Computed values

infinite-layer SrCuO2, -1.5% axial strain in the [001] direction by DFT (PBEsol) → volume 13 Å³/atom
tetragonal Ga1 Li8 [I4/mmm], (110) surface by r2SCAN meta-GGA → adsorption energy of N by r2SCAN -1.20 eV
CsLuMo2O8 [P-3m1] by r2SCAN meta-GGA → mean electron mass 1.60 m_e
tetragonal Mg1 Ni1 O2 [P4/mmm], temperature: 300 by Boltzmann equation in PET-OMat, on a structure that the potential relaxed and DFT didn't → share of the lattice thermal conductivity that is tunnelling between modes at 300 K by the Boltzmann equation in a learned potential 1.08 %, share of the heat-carrying phonons' scattering that is by four-phonon collisions at 300 K by the Boltzmann equation in a learned potential 8.3 %, free path beyond which half of the heat is carried at 300 K by the Boltzmann equation in a learned potential 190.5 nm, lattice thermal conductivity along a at 300 K by the Boltzmann equation in a learned potential 32.88 W/(m K), lattice thermal conductivity along b at 300 K by the Boltzmann equation in a learned potential 32.88 W/(m K), lattice thermal conductivity along c at 300 K by the Boltzmann equation in a learned potential 29.97 W/(m K)
hexagonal DyH3, p-type carriers by r2SCAN + SOC (remark: The undoped crystal's own electrons and holes change the coefficient by 10 μV/K or more up to 10¹⁹ per cm³ at 300 K, up to 10¹⁹ at 600 K and up to 10²⁰ at 900 K, and the second set's often at heavier doping and lower temperature too. Those values hang on the gap, and on giving electrons and holes the same relaxation time. r2SCAN can close a real gap. In the DFT code and without spin-orbit coupling, HSE06 gives these bands a gap of 0.22 eV) → Seebeck coefficient at 600 K (doping 1e+18 per cm³) 16 μV/K, Seebeck coefficient at 600 K (doping 1e+19 per cm³) 47 μV/K, Seebeck coefficient at 600 K (doping 1e+20 per cm³) 88 μV/K
hexagonal Al3 Ge1 La2 [P-6m2] by r2SCAN meta-GGA → reflectance (450 nm) 45 %, reflectance (550 nm) 53 %, reflectance (633 nm) 52 %, reflectance (650 nm) 52 %
Bi3SbSeTe5 [R3m], +3% biaxial strain in the (0001) plane by B1WC → calculated smallest direct gap 0.695 eV
hexagonal La1 P2 Pd2 Sr1 [P6_3/mmc] by r2SCAN meta-GGA → interband ε2 (3 eV) 7.2, interband ε2 (5 eV) 7.0
monoclinic Ga3 In3 S1 Se5 [Cm], biaxial ε_∥ = +1.5%, (001) plane by r2SCAN+D3(BJ) → lowest optical phonon at the zone centre (negative if imaginary) 46.49 cm⁻¹
orthorhombic Hf1 Mn1 Se5 Sr2 [Cmc2_1] by r2SCAN+rVV10 → rms displacement along one axis at 0 K (Sr) 0.047 Å, rms displacement along one axis at 0 K (Mn) 0.052 Å, rms displacement along one axis at 0 K (Hf) 0.036 Å, rms displacement along one axis at 0 K (Se) 0.044 Å
monoclinic ordered In0.6Al0.4As0.4Sb0.6 [Cm], biaxial ε_∥ = -2%, (001) plane by PET-OMAD-S (machine-learned potential) → volume 29 Å³/atom
triclinic Ca1 Fe1 O14 P4 V1 [P1] by r2SCAN+U → volume 13 Å³/atom
LaAgGa [Imm2] by r2SCAN meta-GGA → energy of formation -0.6 eV/atom
monoclinic Bi1 Na2 Pm1 S4 [P2/m] by r2SCAN meta-GGA → volume 24 Å³/atom
a-SiO2 with an Os overlayer by r2SCAN with HSE06 band edges (remark: a learned potential made the glass; doubtful) → hole barrier 4.60 eV
trigonal Al1 Au1 Ni1 Zr1 [P-3m1] by r2SCAN meta-GGA → states at Fermi level with spin-orbit coupling 0.48 per eV per atom
Mg0.246Ca0.754S [Fm-3m], random-alloy phase by r2SCAN meta-GGA → mean nearest neighbour distances (Mg–S) 2.72 Å, mean nearest neighbour distances (Ca–S) 2.82 Å
monoclinic Ba4 F2 N1 O1 [P2/m] by r2SCAN meta-GGA → volume 22 Å³/atom
3R-WSe2, T = 300 K by r2SCAN+rVV10 → median speed (heat carriers along the worst direction) 1.1 km/s, median lifetime (heat carriers along the worst direction) 99 ps
MnNiAs6 [C2/m] by r2SCAN meta-GGA → field gradient Vzz (Mn) 1.13 ×10²¹ V/m², field gradient's asymmetry (Mn) 0.39, quadrupole coupling size (Mn) 9.01 MHz, highest NQR line (Mn) 2.63 MHz, field gradient Vzz (Ni) -1.65 ×10²¹ V/m², field gradient's asymmetry (Ni) 0.25
cubic Ca1 Mg1 [Pm-3m] by DFT-LDA → volume 29 Å³/atom
monoclinic La4 Pt2 Rh1 [C2/m] by r2SCAN meta-GGA → reflectance (450 nm) 44 %, reflectance (550 nm) 46 %, reflectance (633 nm) 47 %, reflectance (650 nm) 48 %
tetragonal Al1 Ge4 Hf2 [P-4m2] by r2SCAN+SOC → density of states within about 0.4 eV of the Fermi level 0.258 states/eV per atom
monoclinic Co1 Fe1 [Cm] by r2SCAN + SOC → magnetic anisotropy constant 0.28 MJ/m³, magnetic anisotropy energy 0.020 meV per magnetic atom, magnetic anisotropy field 0.30 T, magnetic hardness parameter 0.25, bound on the energy product 496 kJ/m³, spin magnetisation 2.40 T; vs lab value: Fe0.5Co0.5 (alloy): magnetic anisotropy constant -0.0068 MJ/m³ (293 K, K1; composition in %); Co1 Fe1 (phase not stated): saturation magnetisation 2.45 T (293 K, Permendur, nominal 50% Co 50% Fe)